Calculated properties

Q: What does BLYP give for monoclinic calcium zinc oxide CaZn$_{5}$O$_{6}$ (space group Cm)?
A: The unit cell volume (Z = 2) is 327.1 Å³.

Task: estimate the optPBE-vdW result for orthorhombic PtCuAl intermetallic (space group Imm2).
Answer: unit cell volume (6 atoms) 84.16 Å³ and volume per atom 14.03 Å³